Computed values

A free-standing 2D crystal of PtSnSSe₃ (space group Pm) (2 layers) was studied in PET-OMat-S+D3(BJ) (machine-learned potential), where its cleavage energy equals 0.51 J m-2.